crystal  symmetry  functional  result
Sc2HfZrP4  P2/m, #10  DFT (r2SCAN)  C44 101 GPa; C55 101 GPa; C66 82.1 GPa; C15 -29.9 GPa; C25 30.0 GPa; C35 0.0 GPa
CaPd5Ge2  Immm  DFT (r2SCAN)  C11 146 GPa; C12 93.2 GPa; C13 95.8 GPa; C22 225 GPa; C23 106 GPa; C33 159 GPa
NbMoPt6  Pmm2, #25  DFT (r2SCAN)  C11 449 GPa; C12 176 GPa; C13 205 GPa; C22 481 GPa; C23 194 GPa; C33 443 GPa
La3AuGeSe7  P63  r2SCAN+rVV10  C11 101 GPa; C12 35.2 GPa; C13 41.0 GPa; C33 99.0 GPa; C44 29.7 GPa
superhydrous phase B (Mg10Si3O14(OH)4)  Pnnm, #58  DFT (r2SCAN)  C11 282 GPa; C12 69.2 GPa; C13 95.3 GPa; C22 312 GPa; C23 76.7 GPa; C33 292 GPa
HgBiSb  P2_1/m, #11  r2SCAN+rVV10  C11 18.4 GPa; C12 6.3 GPa; C13 12.6 GPa; C22 42.8 GPa; C23 19.1 GPa; C33 32.9 GPa
Li2Ga2GeS6  Fdd2, #43  DFT (r2SCAN)  C11 74.1 GPa; C12 20.0 GPa; C13 24.0 GPa; C22 63.2 GPa; C23 16.9 GPa; C33 48.4 GPa
Ta5In  Cmmm  DFT (r2SCAN)  C11 243 GPa; C12 98.9 GPa; C13 168 GPa; C22 297 GPa; C23 163 GPa; C33 245 GPa
Sr4Mg3Al  P4/mmm, #123  DFT (r2SCAN)  C11 33.7 GPa; C12 16.6 GPa; C13 18.6 GPa; C33 30.7 GPa; C44 25.1 GPa; C66 21.6 GPa
ErZn2  Imma, #74  DFT (r2SCAN)  C44 45.9 GPa; C55 63.4 GPa; C66 43.8 GPa
La4TiO4Se4  C2/m, #12  DFT (r2SCAN)  C11 103 GPa; C12 44.2 GPa; C13 45.7 GPa; C22 153 GPa; C23 36.3 GPa; C33 129 GPa
TiPtCu2  P2_1/m, #11  DFT (r2SCAN)  C44 46.7 GPa; C55 55.2 GPa; C66 52.9 GPa; C15 -1.6 GPa; C25 14.8 GPa; C35 3.5 GPa
Sc2PdAu  P4/mmm, #123  DFT (r2SCAN)  C11 170 GPa; C12 87.8 GPa; C13 98.8 GPa; C33 161 GPa; C44 45.4 GPa; C66 29.4 GPa
Mo4Ru  C2/m, #12  DFT (r2SCAN)  C11 421 GPa; C12 217 GPa; C13 200 GPa; C22 408 GPa; C23 180 GPa; C33 460 GPa
BaAl2As2  P21/c  r2SCAN+rVV10  C44 41.6 GPa; C55 37.2 GPa; C66 28.0 GPa; C15 -18.0 GPa; C25 9.5 GPa; C35 -3.0 GPa
Hf2Co6B  Fm-3m, #225  DFT (r2SCAN)  C11 321 GPa; C12 173 GPa; C44 122 GPa